Simulation summary

A thallium substitutional on indium in a-O-In-Ga-Zn (14.3 at.% In, 14.3 at.% Ga and 14.3 at.% Zn, balance O) was studied in hybrid DFT (HSE06) (remark: this method failed its lab check; a learned potential made the glass; the carrier often lies away from the defect), where its standard deviation over sites of the transition level above valence band (+1/0) equals 0.19 eV. Within hybrid DFT (HSE06), the point defect B<sub>i</sub> in O<sub>66.67</sub>Zr<sub>16.67</sub>Si<sub>16.67</sub> glass (remark: this method failed its lab check; a learned potential made the glass) is found to have a standard deviation over sites of the transition level above valence band (+3/+2) of 0.41 eV, a standard deviation over sites of the transition level above valence band (+2/+1) of 0.35 eV and a standard deviation over sites of the transition level above valence band (+3/+1) of 0.13 eV.